Computed values

orthorhombic Ba2 N1 O3 Ta1 in Immm by r²SCAN -> barium 5p occupation number per atom 5.9, band center ε_5p − E_VBM of occupied Ba states -12.03 eV, tantalum 5d occupation number per atom 2.5, band center ε_5d − E_VBM of occupied Ta states -4.03 eV, oxygen 2p occupation number per atom 5.1, band center ε_2p − E_VBM of occupied O states -3.28 eV
tetragonal Mo13 Ta1 W2 in P4/mmm by PET-MAD-S 1.6 (machine-learned potential) -> softest optical mode frequency at q = 0 (negative if unstable) 105.7 cm-1
SrIn2O4 in Pnma by HSE -> largest principal value of the lattice thermal conductivity tensor at 300 K (HSE06, phonon BTE) 9.60 W m-1 K-1
tetragonal B1 Hf2 Ni2 Rh4 in I4/mmm by r²SCAN -> V/N 13.4 A^3/atom